First-principles data

## IrRu3GeSi3 [R3]
r2SCAN meta-GGA results
minimum optical phonon frequency ω_min at the Γ point (imaginary modes negative): 116.2 cm^-1

## Pt4Pd3Rh [Immm]
r2SCAN meta-GGA results
NN Rh–Pt separation: 2.68 Å
shortest Pd–Pd distance: 2.72 Å
shortest Pt–Pt distance: 2.72 Å
NN Rh–Pd separation: 2.72 Å

## ordered BeHg0.5Zn0.5Te2 [Pmm2]
N12 results
polycrystalline shear modulus in the Voigt-Reuss-Hill approximation: 26.48 GPa
aggregate Young's modulus Y (VRH): 66.68 GPa
Poisson's ratio (Hill): 0.259
speed of sound (longitudinal, polycrystalline): 3.618 km s⁻¹
polycrystalline transverse sound velocity: 2.064 km s⁻¹

## Cu3Al2 [R-3m]
r2SCAN meta-GGA results
bulk modulus B0: 142 GPa

## BaSrAg2PAs [Imm2]
PET-OMat-S (machine-learned potential) results
formation energy per atom: -0.76 eV per atom

## In2Lu2Ba3O9 [R32]
r2SCAN meta-GGA results
optical dielectric constant: 4.20
lowest zone-centre optical mode frequency: 6 cm^-1
max. Gamma-point phonon frequency (incl. LO/TO splitting): 694 cm^-1

## γ-indium monoselenide [R3m], start: r²SCAN
G₀W₀@r2SCAN results
minimum direct G0W0 band gap (r2SCAN starting point): 1.43 eV
minimum direct gap minus fundamental gap from G0W0 on top of r2SCAN: 0.00 eV
expt.: smallest direct gap 1.35 eV (rhombohedral)

## MoZn2O4 [C2/c], uniaxial strain ε = +2.4% along [010]
r2SCAN meta-GGA results
remark: doubtful
effective mass of electrons: 0.58 m_e

## Pt4CaBa2Sb3 [P-4m2]
r2SCAN+rVV10 results
modulus of the calcium nuclear quadrupole coupling e²Qq/h: 3.48 MHz
highest-frequency Ca NQR line: 0.745 MHz

## Sr2Ag3Sn2 [C2/m]
r2SCAN meta-GGA results
bulk modulus B0: 44 GPa

## ordered LaSc3Sb0.5As3.5 [Imm2], at the lattice parameters of Y2Sc6SbAs7
HSE06 hybrid DFT results
theoretical E_gap: 0.00 eV

## CaK2H3F [Immm], (001) biaxial strain, ε = -0.5%
PET-MAD-S 1.6 (machine-learned potential) results
minimum optical phonon frequency ω_min at the Γ point (imaginary modes negative): 60.69 cm^-1

## MgMn2SnO6 [R3]
r2SCAN+U results
single-crystal elastic constant C11: 307 GPa
single-crystal elastic constant C12: 140 GPa
single-crystal elastic constant C13: 103 GPa
single-crystal elastic constant C33: 245 GPa
single-crystal elastic constant C44: 69.7 GPa
single-crystal elastic constant C14: 10.2 GPa

## InZnGeAs3 [Cm], missing In atom
r2SCAN+rVV10 with HSE06 band edges results
remark: further charges may be stable
(+/-) level relative to the valence band maximum: 0.12 eV
(+/-) level's depth below the conduction band minimum: 0.18 eV

## potassium triniobate [Cmcm], Ba-for-K substitution, growth conditions most conducive to defect formation
r2SCAN with HSE06 band edges results
remark: further charges may be stable
defect formation enthalpy with the Fermi energy at midgap: -1.56 eV

## Ga8Co4Y [I4/mmm]
r2SCAN meta-GGA results
N(EF): 0.46 per eV per atom

## WB6 [P63/mmc]
r2SCAN meta-GGA results
volumetric mass density: 7.46 g/cm³
formation energy with respect to competing phases: 48 meV/atom
cohesive energy: 6.58 eV per atom
DOS at the Fermi level: 0.04 per eV per atom

## V8O [I4/mmm]
r2SCAN, with independent particles results
extinction coefficient k of the film at 193 nm: 2.36
optical constant n of the film at a wavelength of 193 nm: 0.92

## C9H12O5 [P21]
r2SCAN+rVV10 shifted to the HSE06 gap results
static refractive index n(0): 1.58
optical dielectric constant: 2.50
n at 589 nm: 1.59
Δn (long-wavelength limit): 0.050
refractive-index anisotropy at 589 nm: 0.052
Abbe coefficient: 69

## Au12Ag3Cr [P4/mmm]
r2SCAN meta-GGA results
magnitude of the spin contribution to the chromium magnetic moment in the presence of SOC: 3.85 μB
total spin magnetic moment with spin-orbit coupling: 4.39 μB per formula unit

## InGaAs2 [I-42d], As on Ga's site
r2SCAN+rVV10 with HSE06 band edges results
remark: further charges may be stable
ZPL (e⁻ capture at q = +2): 0.51 eV
Franck–Condon shift for electron capture at charge +2: 0.17 eV
average phonon energy ⟨ħω⟩ for electron trapping at a defect of charge +2: 22 meV
lower bound on the electron–phonon coupling strength (Huang–Rhys S) for electron capture at defect charge +2: 7.8
classical nonradiative multiphonon (NMP) barrier for electron capture in charge state +2: 0.17 eV
emission maximum assuming radiative electron capture by a center of charge +2: 0.34 eV

## C9H3Co2FO6 [C2/c]
r2SCAN+rVV10 results
electron density-of-states effective mass: 24 m_e
effective density of states at the conduction band edge at 300 K: 3e+21 per cm³
CB1–CB2 separation within the CBM spin channel: 0.00 eV
effective mass (holes): 24 m_e
hole density-of-states effective mass: 20 m_e
valence-band effective DOS at 300 K: 2.2e+21 per cm³

## (131) GaY6Te3S2 surface [C2/m]
r2SCAN+rVV10 results
surface energy per unit area: 0.76 J/m2

## AgSc2C [R-3m]
r2SCAN meta-GGA results
remark: metallic, and in good metals electrons carry most of the heat
bulk/shear modulus ratio: 2.24
longitudinal wave speed cL: 5.26 km s⁻¹
shear-wave speed cs: 2.79 km s⁻¹
Debye-averaged speed of sound: 3.11 km s⁻¹
Debye temperature: 359 K
glass limit of κ_lat: 0.90 W/(m K)